{"formula": "Zr12Tl3Sn", "sg": "Im-3m", "case": "spin-orbit: if heavy", "xc": "the Boltzmann equation for a metal (r2SCAN, scaled by Ziman's formula, with PBEsol's spin-orbit correction)", "r2SCAN Ziman electron-phonon resistivity at 77 K, SOC-corrected where applicable [μΩ-cm]": 7.46}